DFT results

Crystal & Space group & System & Method & Remark & Result \\
\hline
Hf2SnGeO8 & Cmm2 & P substituting for O (site 4 of 4), 1 in 32 & DFT (PBEsol) & - & calculated widest gap near the Fermi level 0.997 eV; calculated gap between filled and empty levels 0.997 eV \\
FeP3O11 & #15 & - & r2SCAN+U & - & vibrational free energy (50 K) 97 meV/atom; vibrational free energy (100 K) 96 meV/atom; vibrational free energy (200 K) 89 meV/atom; vibrational free energy (298 K) 76 meV/atom; vibrational free energy (600 K) 6 meV/atom; vibrational free energy (1000 K) -137 meV/atom \\
TaNbMo2P4 & Pmm2 & - & DFT (PBEsol) & - & lowest optical phonon at the zone centre (negative if imaginary) 117.0 cm⁻¹; electron-phonon coupling constant λ 0.253; electrons' mean free path at 300 K 9.571 nm \\
Pt2Gd7Te2 & #44 & temperature: 300, mass of: Pt, mass: 12.0 & Boltzmann equation in r2SCAN, with Pt's mass set to 12 & without scattering by electrons or spins; metallic, and in good metals electrons carry most of the heat; the lattice part leaves out scattering by electrons, so may be too high & mean lattice thermal conductivity at 300 K by the Boltzmann equation in r2SCAN, with one element's mass changed 1.51 W/(m K); lattice thermal conductivity in its best direction at 300 K by the Boltzmann equation in r2SCAN, with one element's mass changed 2.15 W/(m K); lattice thermal conductivity in its worst direction at 300 K by the Boltzmann equation in r2SCAN, with one element's mass changed 1.18 W/(m K); ratio of the best direction's lattice thermal conductivity to the worst's at 300 K by the Boltzmann equation in r2SCAN, with one element's mass changed 1.82; mean lattice thermal conductivity with one isotope of each element at 300 K by the Boltzmann equation in r2SCAN, with one element's mass changed 1.52 W/(m K); lattice thermal conductivity along a at 300 K by the Boltzmann equation in r2SCAN, with one element's mass changed 2.15 W/(m K) \\
In2Nb3TaC2 & #156 & - & r2SCAN meta-GGA & - & interband ε2 (3 eV) 20; interband ε2 (5 eV) 13 \\
GaCuSrF6 & #5 & - & r2SCAN meta-GGA & - & gap slope with pressure 20.9 meV/GPa; calculated gap slope with log volume -1.24 eV; hydrostatic bulk modulus 59.0 GPa \\
LiVOsPb & F-43m & - & PET-MAD-S 1.6 (machine-learned potential) & - & formation energy 0.2 eV/atom \\
melt-quenched amorphous Ge–Si–Te–Se (27 at.% Ge, 42 at.% Si, 5 at.% Te and 26 at.% Se) & - & - & r2SCAN+rVV10 & a learned potential made the glass & harmonic heat capacity (100 K) 0.224 J/(g K); harmonic heat capacity (150 K) 0.292 J/(g K); harmonic heat capacity (200 K) 0.335 J/(g K); harmonic heat capacity (250 K) 0.362 J/(g K); harmonic heat capacity (300 K) 0.379 J/(g K); harmonic heat capacity (400 K) 0.399 J/(g K) \\
GeSe2 (germanium(IV) selenide) & #186 & biaxial ε∥ = -1.5%, (0001) plane & r2SCAN+rVV10 & - & lowest optical phonon at the zone centre (negative if imaginary) 22.94 cm⁻¹ \\
SnCu2Y2 & #127 & - & r2SCAN meta-GGA & - & electrons per atom (filled shells, Y 4d) 2.2; band centre from the Fermi level (filled shells, Y 4d) -2.18 eV; electrons per atom (filled shells, Cu 3d) 9.7; band centre from the Fermi level (filled shells, Cu 3d) -3.39 eV; electrons per atom (filled shells, Sn 5s) 1.4; band centre from the Fermi level (filled shells, Sn 5s) -7.71 eV \\
fergusonite lutetium orthoniobate & #15 & lutetium self-interstitial (Lu_i), under the most favorable growth conditions for the defect & r2SCAN with HSE06 band edges & - & formation energy with Fermi level at valence band top (charge +3) -5.72 eV; formation energy with Fermi level at valence band top (charge +2) -2.30 eV; formation energy with Fermi level at valence band top (charge +1) 1.51 eV; formation energy with Fermi level at valence band top (charge 0) 5.34 eV \\
Si2Se & #63 & T/K = 600 & r2SCAN+rVV10 & - & frequency below which heat is carried (50%) 91 cm-1; frequency below which heat is carried (90%) 195 cm-1 \\
Cu2BaGeS4 & #152 & nitrogen atom occupying a sulfur lattice site (N_S), Wyckoff 6c, x = 0.09, y = 0.76, z = 0.5, in the chemical potential limit that most favors the defect & r2SCAN with HSE06 band edges & - & formation energy with Fermi level at valence band top (charge +1) 3.78 eV; formation energy with Fermi level at valence band top (charge 0) 2.79 eV; formation energy with Fermi level at valence band top (charge -1) 3.64 eV \\
IrCo3La2Si4 & #115 & - & r2SCAN meta-GGA & - & mean Bader basin volume (La) 20.0 Å³; mean Bader basin volume (Co) 13.8 Å³; mean Bader basin volume (Ir) 23.1 Å³; mean Bader basin volume (Si) 15.2 Å³ \\
ZnBeGe2As4 & #82 & thulium atom occupying a zinc lattice site (Tm_Zn), under the most favorable growth conditions for the defect & r2SCAN with HSE06 band edges & further charges may be stable & formation energy with Fermi level at valence band top (charge +1) 2.13 eV; formation energy with Fermi level at valence band top (charge -1) 4.80 eV \\
Bi3Y4PS4 & #121 & - & r2SCAN+D3(BJ)-ATM & doubtful & density of states within about 0.4 eV of the Fermi level 0.057 states/eV per atom \\